First-principles data

Crystal & Symmetry & System & Functional & Remark & Result \\
\hline
Si$_{2}$ON$_{2}$ & Cmc2$_{1}$, no. 36 & La$_{Si}$ & r2SCAN with HSE06 band edges & further charges may be stable & zero-phonon line energy E$_{ZPL}$ for capture of an electron by the defect with charge 0 4.55 eV; avg. phonon energy (e⁻ capture at q = 0) 87 meV; PL band width W(300 K) for electron capture by the 0 state 0.80 eV \\
Ti-Ni-Al compound Ti$_{2}$Ni$_{9}$Al & P4/mmm, no. 123 & - & DFT (r2SCAN) & - & imaginary part of the interband dielectric function at 0.5 eV 30; imaginary part of the interband dielectric function at 0.75 eV 27; imaginary part of the interband dielectric function at 1 eV 35; imaginary part of the interband dielectric function at 1.25 eV 51; imaginary part of the interband dielectric function at 1.5 eV 61; imaginary part of the interband dielectric function at 2 eV 38 \\